DFT results

We ran HSE06 on silicon on the hafnium site complexed with strontium on the hafnium site (Si_Hf–Sr_Hf) in monoclinic hafnium oxide (P2_1/c) (remark: some electrons of Si_Hf–Sr_Hf(-4) may be the host's own; some electrons of Si_Hf(-2) may be the host's own) and found that its binding energy Eb (positive means attraction) for (Si_Hf-Sr_Hf)^4- formed from Si_Hf^2- + Sr_Hf^2- is -0.24 eV.